First-principles data

Task: estimate the DFT-r2SCAN result for full-Heusler Co2MnSn (-3% biaxial strain parallel to (001)).
Answer: mass per unit volume 9.425 g/cc, average nearest-neighbor distance 2.557 Å, minimum distance from Mn to its nearest neighbors 2.557 Å, longest Mn bond length in the first coordination shell 2.557 Å and strain perpendicular to the (001) plane 3.576 %